First-principles data

## Li3Ga2 (10-11) (R-3m), terminated by Li over Ga, Li and Ga
r²SCAN results
directionally averaged tensile surface stress: 1.1 N/m

## c-BN(110) covered by ScNi
r2SCAN with HSE06 band edges results
remark: this method failed its lab check
Schottky barrier height for electrons: 3.04 eV
Schottky barrier height for holes: 2.75 eV

## Zr5AlC2 (P-6m2)
GGA-PBEsol results
ΔE_f: -0.61 eV/atom

## BiCuOS (P4/nmm), electrons
r2SCAN + SOC results
remark: The undoped crystal's own electrons and holes change the coefficient by 10 μV/K or more up to 10¹⁹ per cm³ at 600 K and up to 10¹⁹ at 900 K, and the second set's often at heavier doping and lower temperature too. Those values hang on the gap, and on giving electrons and holes the same relaxation time. r2SCAN usually makes a gap too narrow. HSE06 gives these bands a gap of 0.97 eV
(PF/τ)_max (300 K): 8.1 ×10¹⁰ W/(m K² s)
(PF/τ)_max (600 K): 28 ×10¹⁰ W/(m K² s)
(PF/τ)_max (900 K): 50 ×10¹⁰ W/(m K² s)

## Co2PaO6 (P-31m)
r2SCAN+U results
average electron effective mass: 12.00 m_0

## Ba2SrSc (P4mm)
GGA-PBEsol results
atomic volume: 45.0 Å3/atom

## CaMgScWO6 (Cm)
r²SCAN results
remark: without LO-TO splitting
highest optical phonon frequency at Γ: 789 cm-1

## SrNiHf2N4 (Cmcm)
r²SCAN results
resistivity–mean free path product along the worst axis: 412 ×10⁻¹⁶ Ω m²

## CsYSnCl6 (P312), -0.75% biaxial strain in the (0001) plane
GGA-PBEsol results
average electronic part of the relative permittivity: 2.932
zero-frequency electronic refractive index (directional average): 1.712
double refraction (n_e − n_o): -0.170

## La2PdPtAu2Al4 (Amm2)
PET-OMat-S (machine-learned potential) results
ΔE_f: -0.88 eV/atom

## monoclinic Sr2CaWO6, Sr vacancy defect (VSr)
r2SCAN with HSE06 band edges results
charge-state transition level (+1/+2) referenced to the VBM: 0.85 eV
charge-state transition level (+1/+2) under the CBM: 3.77 eV
charge-state transition level (-2/-1) referenced to the VBM: 1.59 eV
charge-state transition level (-2/-1) under the CBM: 3.04 eV

## Li2MnCl5 (Cm)
r2SCAN+U shifted to the HSE06 gap results
calculated offset of the absorption onset above the band gap: 0.26 eV
threshold energy for direct absorption of 10 per micrometer: 3.13 eV
direct-transition absorption coefficient α(589 nm): 0.00 per μm
ideal solar conversion efficiency of a 0.5 micron thick PV cell without phonon-assisted absorption: 8.2 %

## ErMn2Si2 (001) (I4/mmm), terminated by Er over Si
r²SCAN results
work function Φ: 3.08 eV

## baddeleyite-type ScOF
HSE results
calculated minimum direct energy gap: 6.505 eV

## Sc5Rh6In (Immm)
r²SCAN results
occupation n_5p per In atom: 2.3
occupied In 5p band centre relative to E_F: -3.49 eV

## SnNb3O6 (P6_3/mcm), 119Sn Mössbauer spectrum
r²SCAN results
Sn Mössbauer shift δ (w.r.t. CaSnO3 or SnO2): 4.33 mm/s
Sn quadrupole splitting: 0.78 mm/s
tin electric field gradient (V_zz): -9.43 ×10²¹ V/m²
electric field gradient asymmetry η at the tin nucleus: 0.00

## InHfSe2 (R3m)
r2SCAN+rVV10 results
DOS at the Fermi level: 0.43 per eV per atom

## C7H8ClNO6 (P-1)
r2SCAN+rVV10 results
ratio of bulk modulus to shear modulus: 2.50
P-wave velocity V_P: 3.81 km s⁻¹
S-wave velocity V_S: 1.94 km s⁻¹
Debye sound velocity v_D: 2.18 km s⁻¹
Debye temperature: 308 K
glass limit of κ_lat: 0.96 W m-1 K-1

## CeCr(PO4)2 (P-3)
r2SCAN+U results
second-order elastic constant C15: -2.6 GPa

## BaP15 (P-1)
r2SCAN+rVV10 results
⟨q_Bader⟩(Ba): 1.42 e
⟨q_Bader⟩(P): -0.09 e

## Rb2CePaTe4 (P2/m)
r2SCAN+rVV10 results
DOS at the Fermi level: 0.29 per eV per atom

## K4Ti2(PO4)F9 (P2_1/c)
HSE results
calculated E_g: 4.99 eV

## AgIn2AsTe2 (I-4m2), electrons
r2SCAN + SOC results
remark: The undoped crystal's own electrons and holes change the coefficient by 10 μV/K or more up to 10¹⁸ per cm³ at 600 K and up to 10¹⁹ at 900 K, and the second set's often at heavier doping and lower temperature too. Those values hang on the gap, and on giving electrons and holes the same relaxation time. r2SCAN usually makes a gap too narrow. HSE06 gives these bands a gap of 0.34 eV
thermopower at 900 K for a doping level of 1e+18 cm⁻³: -75 μV K⁻¹
thermopower at 900 K for a doping level of 1e+19 cm⁻³: -107 μV K⁻¹

## AgZnAlF6 (P-31c), Zn antisite on the Ag site (ZnAg)
r2SCAN with HSE06 band edges results
photoluminescence linewidth at room temperature for recombination of a valence-band hole with the defect in charge state 0: 0.80 eV